DFT results

Q: What does r²SCAN with spin–orbit coupling give for negative charge carriers (e⁻) in Sb2Te5 [C2/m, monoclinic] (remark: The undoped crystal's own electrons and holes change the coefficient by 10 μV/K or more up to 10¹⁹ per cm³ at 600 K and up to 10¹⁹ at 900 K, and the second set's often at heavier doping and lower temperature too. Those values hang on the gap, and on giving electrons and holes the same relaxation time. r2SCAN usually makes a gap too narrow. HSE06 gives these bands a gap of 0.49 eV)?
A: The peak τ-scaled power factor σS²/τ at room temperature under the constraint abs(S) ≥ 100 μV K⁻¹ is 4.9 ×10¹⁰ W/(m K² s) and the peak τ-scaled power factor σS²/τ at 600 K under the constraint abs(S) ≥ 100 μV K⁻¹ is 25 ×10¹⁰ W/(m K² s).

Task: estimate the HSE06 result for GeLi2O6W [R3, rhombohedral].
Answer: calculated energy gap 4.33 eV